DFT results

DFT (LDA) run on rhombohedral CO2 [R-3m] finished: unit-cell volume (hexagonal axes, Z = 3) = 109.7 Å³